[HSE06 with spin-orbit coupling where it matters, averaged at 300 K, over all directions] orthorhombic Sb2Se3: mean hole mass in HSE06 = 0.93 mₑ